{"compound": "Na2Ta4O11", "space_group": "R-3c", "system": "(10-14) slab, outermost layer 2 O, subsurface Ta2O and, on the other side, outermost layer O, subsurface Na", "method": "r2SCAN meta-GGA", "mean surface energy [J/m²]": 1.19, "mean tensile surface stress averaged over directions [N/m]": 1.7}
{"compound": "Au8In2Sb", "space_group": "P-1", "method": "r2SCAN meta-GGA", "mean Bader charge (Au) [e]": -0.30, "mean Bader charge (In) [e]": 0.88, "mean Bader charge (Sb) [e]": 0.60}
{"compound": "Bi2CmO4Br", "space_group": "P4/mmm", "method": "r2SCAN meta-GGA", "electrons per atom (filled shells, Cm 5f)": 7.1, "band centre from the valence band top (filled shells, Cm 5f) [eV]": -1.23, "electrons per atom (filled shells, O 2p)": 4.9, "band centre from the valence band top (filled shells, O 2p) [eV]": -3.38, "electrons per atom (filled shells, Br 4p)": 5.6, "band centre from the valence band top (filled shells, Br 4p) [eV]": -2.63}
{"compound": "C3H8CoN2O6", "space_group": "P2_12_12_1", "method": "r²SCAN+U+rVV10", "energy above hull [meV/atom]": 172, "density [g/cm³]": 1.90}
{"compound": "Ba3Sc2(PO4)4", "space_group": "P2_1/c", "method": "r2SCAN meta-GGA", "bulk over shear modulus": 1.45, "longitudinal sound speed [km/s]": 5.17, "transverse sound speed [km/s]": 3.10, "mean sound speed [km/s]": 3.43, "Debye temperature [K]": 421, "minimum lattice thermal conductivity [W/(m K)]": 1.1}
{"compound": "La2Ni15Cu2", "space_group": "R-3m", "method": "r2SCAN meta-GGA", "quadrupole coupling size (Cu) [MHz]": 16.2, "highest NQR line (Cu) [MHz]": 8.11}
{"compound": "CoPdB2", "space_group": "Amm2", "method": "r2SCAN meta-GGA", "density of states within about 0.2 eV of the Fermi level [states/eV per atom]": 0.490, "mean Fermi velocity [10⁵ m/s]": 3.649}
{"compound": "Na3LiCuTeO6", "space_group": "C2", "method": "r²SCAN+U", "magnetisation [T]": 0.089}
{"compound": "α-TiNI", "space_group": "Pmmn", "system": "native Ti interstitial", "method": "HSE06 hybrid DFT", "remark": "further charges may be stable", "transition level above valence band (+1/0) [eV]": 0.55, "transition level below conduction band (+1/0) [eV]": 0.00}
{"compound": "Ta2NbVN4", "space_group": "Pmm2", "system": "C substituting for N (next to 1 Nb, 3 Ta and 2 V), 1-in-16 replacement", "method": "MS1", "remark": "doubtful: it includes the strain energy of another functional's geometry", "substitution energy [eV]": 1.78}
{"compound": "scheelite-type PrAsO4", "system": "at T = 600 K", "method": "r2SCAN meta-GGA", "lattice thermal conductivity within one 100 nm grain (a) [W/(m K)]": 3.6, "lattice thermal conductivity within one 100 nm grain (b) [W/(m K)]": 3.6, "lattice thermal conductivity within one 100 nm grain (c) [W/(m K)]": 2.7}
{"compound": "Zr3Rh9Sn3Si2", "space_group": "P-62m", "method": "r2SCAN meta-GGA", "colour CIELAB (L*)": 76, "colour CIELAB (a*)": -1, "colour CIELAB (b*)": 1, "colour CIELAB (C*)": 1}
{"compound": "MnFe2Pt", "space_group": "I4/mmm", "method": "r2SCAN meta-GGA", "interband ε2 (3 eV)": 20, "interband ε2 (5 eV)": 6.6}
{"compound": "Hf5ZrTi3", "space_group": "P6_3/mcm", "method": "r2SCAN meta-GGA", "density [g/cm³]": 10.02, "energy above competing phases [meV/atom]": 38, "cohesive energy [eV/atom]": 5.70, "states at Fermi level [per eV per atom]": 0.75}
{"compound": "P42/mnm TaO2(100) on Fd-3m Fe3O4(111)", "method": "r²SCAN+rVV10", "work of separation [J/m²]": 1.73, "shortest distance across [Å]": 1.87, "contact potential [eV]": -0.919}
{"compound": "RhNi2Mg3", "space_group": "P4/mmm", "method": "DFT (PBEsol)", "density of states within about 0.2 eV of the Fermi level [states/eV per atom]": 0.387, "shear modulus (Hill average) [GPa]": 49.65, "Young's modulus (Hill average) [GPa]": 129.0, "elastic constant C11 [GPa]": 136.7, "elastic constant C12 [GPa]": 101.1, "elastic constant C13 [GPa]": 81.09}